First-principles data

Ag2InGaTe2Se2 (Pc); phonons at Γ and the response to a field (r2SCAN); relative permittivity ε_r (static, AMSET input): 11.1; effective polar optical phonon energy ħω_po: 21 meV
CaSnN2 (R-3m), temperature: 300, carriers: electrons, doping: 19; phonons at Γ and the response to a field (r2SCAN+rVV10); relative permittivity ε_r (static, AMSET input): 20.3; effective polar optical phonon energy ħω_po: 75 meV
NaInS2 (R-3m); phonons at Γ and the response to a field (r2SCAN+rVV10); relative permittivity ε_r (static, AMSET input): 13.1; effective polar optical phonon energy ħω_po: 38 meV
Ba5OS4 (R-3m), temperature: 900, bands: hse06, carriers: electrons, doping: 19; phonons at Γ and the response to a field (r2SCAN); relative permittivity ε_r (static, AMSET input): 42.6; effective polar optical phonon energy ħω_po: 29 meV